Computed values

triclinic BiNiO(AsO₄) in No. 2 / r²SCAN+U / elastic tensor component C11 139 GPa / elastic tensor component C12 49.4 GPa / elastic tensor component C13 46.1 GPa / elastic tensor component C22 154 GPa / elastic tensor component C23 47.7 GPa / elastic tensor component C33 135 GPa
Zn2Cr5(PO4)6 in P-1 / r²SCAN+U / elastic tensor component C24 9.9 GPa / elastic tensor component C25 -6.8 GPa / elastic tensor component C26 -12.8 GPa / elastic tensor component C34 -12.6 GPa / elastic tensor component C35 -7.3 GPa / elastic tensor component C36 3.0 GPa
orthorhombic Zn(NH₃)CO₃ in No. 33 / r²SCAN+rVV10 / elastic tensor component C11 39.3 GPa / elastic tensor component C12 18.5 GPa / elastic tensor component C13 14.5 GPa / elastic tensor component C22 61.0 GPa / elastic tensor component C23 28.8 GPa / elastic tensor component C33 27.4 GPa
triclinic C₂H₆MnO₆P₂ in No. 2 / r²SCAN+rVV10 / elastic tensor component C45 9.1 GPa / elastic tensor component C46 -2.9 GPa / elastic tensor component C56 -2.9 GPa
orthorhombic Mg₂AuGa₃ in No. 25 / DFT (r2SCAN) / elastic tensor component C11 71.6 GPa / elastic tensor component C12 47.0 GPa / elastic tensor component C13 27.1 GPa / elastic tensor component C22 124 GPa / elastic tensor component C23 80.9 GPa / elastic tensor component C33 166 GPa
triclinic Li₁₂Mo₅O₁₇ in No. 2 / r²SCAN+U / elastic tensor component C11 199 GPa / elastic tensor component C12 73.0 GPa / elastic tensor component C13 60.4 GPa / elastic tensor component C22 135 GPa / elastic tensor component C23 60.7 GPa / elastic tensor component C33 231 GPa
orthorhombic Ca₂Ru₂Ga in No. 71 / DFT (r2SCAN) / elastic tensor component C44 30.3 GPa / elastic tensor component C55 30.3 GPa / elastic tensor component C66 48.7 GPa
triclinic Ca₂NiTe₄O₁₀Cl₂ in No. 2 / r²SCAN+U / elastic tensor component C44 15.7 GPa / elastic tensor component C55 33.3 GPa / elastic tensor component C66 33.1 GPa / elastic tensor component C14 0.9 GPa / elastic tensor component C15 14.8 GPa / elastic tensor component C16 8.0 GPa
langasite-type Sr₃Al₃NbSi₂O₁₄ / DFT (r2SCAN) / elastic tensor component C11 165 GPa / elastic tensor component C12 65.1 GPa / elastic tensor component C13 75.6 GPa / elastic tensor component C33 207 GPa / elastic tensor component C44 63.7 GPa / elastic tensor component C14 -4.7 GPa
La2Ag5Al3 in P-4m2 / DFT (r2SCAN) / elastic tensor component C11 95.9 GPa / elastic tensor component C12 55.3 GPa / elastic tensor component C13 68.4 GPa / elastic tensor component C33 106 GPa / elastic tensor component C44 21.7 GPa / elastic tensor component C66 26.8 GPa
triclinic C₂₈H₂₂N₄O₂ in No. 2 / r²SCAN+rVV10 / elastic tensor component C45 3.4 GPa / elastic tensor component C46 -0.5 GPa / elastic tensor component C56 -0.4 GPa
orthorhombic Sr₃Mo₂N₆ in No. 44 / DFT (r2SCAN) / elastic tensor component C11 193 GPa / elastic tensor component C12 59.6 GPa / elastic tensor component C13 75.7 GPa / elastic tensor component C22 186 GPa / elastic tensor component C23 68.4 GPa / elastic tensor component C33 50.2 GPa
orthorhombic Pd₃Bi₂ in No. 72 / DFT (r2SCAN) (remark: elastically unstable) / elastic tensor component C11 125 GPa / elastic tensor component C12 81.7 GPa / elastic tensor component C13 69.8 GPa / elastic tensor component C22 143 GPa / elastic tensor component C23 85.5 GPa / elastic tensor component C33 159 GPa
tetragonal Ca₂IrPd₃Sn₄ in No. 115 / DFT (r2SCAN) / elastic tensor component C11 114 GPa / elastic tensor component C12 58.3 GPa / elastic tensor component C13 87.9 GPa / elastic tensor component C33 142 GPa / elastic tensor component C44 27.8 GPa / elastic tensor component C66 23.3 GPa
VMnB3 in Cmcm / DFT (r2SCAN) / elastic tensor component C44 250 GPa / elastic tensor component C55 237 GPa / elastic tensor component C66 223 GPa
triclinic C₁₈H₃₀CoN₈O₁₀ in No. 2 / r²SCAN+rVV10 / elastic tensor component C11 37.4 GPa / elastic tensor component C12 13.0 GPa / elastic tensor component C13 18.1 GPa / elastic tensor component C22 36.1 GPa / elastic tensor component C23 14.0 GPa / elastic tensor component C33 24.0 GPa
triclinic SrAg₂ScF₈ in No. 2 / DFT (r2SCAN) / elastic tensor component C44 9.8 GPa / elastic tensor component C55 29.2 GPa / elastic tensor component C66 20.4 GPa / elastic tensor component C14 1.3 GPa / elastic tensor component C15 1.2 GPa / elastic tensor component C16 -1.3 GPa
triclinic CuMn₂Fe₃(PO₄)₆ in No. 1 / r²SCAN+U / elastic tensor component C44 50.9 GPa / elastic tensor component C55 40.6 GPa / elastic tensor component C66 55.7 GPa / elastic tensor component C14 -12.6 GPa / elastic tensor component C15 -0.6 GPa / elastic tensor component C16 16.1 GPa
orthorhombic BaSrPdF₆ in No. 41 / DFT (r2SCAN) / elastic tensor component C44 20.7 GPa / elastic tensor component C55 20.1 GPa / elastic tensor component C66 27.3 GPa
rhombohedral calcium titanate (CaTiO₃) in No. 148 / DFT (r2SCAN) / elastic tensor component C11 281 GPa / elastic tensor component C12 135 GPa / elastic tensor component C13 83.8 GPa / elastic tensor component C33 215 GPa / elastic tensor component C44 61.6 GPa / elastic tensor component C14 7.3 GPa
tetragonal Zr₄Rh in No. 87 / DFT (r2SCAN) / elastic tensor component C16 13.5 GPa
orthorhombic Zr₄BN in No. 74 / DFT (r2SCAN) / elastic tensor component C11 246 GPa / elastic tensor component C12 42.5 GPa / elastic tensor component C13 92.1 GPa / elastic tensor component C22 209 GPa / elastic tensor component C23 113 GPa / elastic tensor component C33 176 GPa
tetragonal Ba₂GeSb₄S₁₀ in No. 135 / r²SCAN+rVV10 / elastic tensor component C11 45.6 GPa / elastic tensor component C12 13.7 GPa / elastic tensor component C13 15.8 GPa / elastic tensor component C33 55.8 GPa / elastic tensor component C44 19.6 GPa / elastic tensor component C66 20.3 GPa
SrPtF6 in R-3m / DFT (r2SCAN) / elastic tensor component C11 83.8 GPa / elastic tensor component C12 54.8 GPa / elastic tensor component C13 44.6 GPa / elastic tensor component C33 154 GPa / elastic tensor component C44 30.9 GPa / elastic tensor component C14 -1.7 GPa